Computed values

Within TASK, monoclinic C6H8P2 in P21/c is found to have a hole mass (harmonic mean over directions) of 0.572 m_e.
CaRu2GaP in I4mm was studied in DFT (r2SCAN), where its bulk modulus equals 114 GPa.
monoclinic P4 Sr3 Zn2 in C2/m was studied in HSE06 + SOC, where its undoped Seebeck coefficient (best conducting, 300 K) equals 192 μV/K, its undoped Seebeck coefficient (best conducting, 600 K) equals 136 μV/K, its undoped Seebeck coefficient (best conducting, 900 K) equals 110 μV/K, its undoped Seebeck coefficient (second, 300 K) equals -170 μV/K, its undoped Seebeck coefficient (second, 600 K) equals -129 μV/K and its undoped Seebeck coefficient (second, 900 K) equals -113 μV/K.
Within hybrid DFT (HSE06), FeGaGe in F-43m is found to have a volume of 14.6 Å³/atom.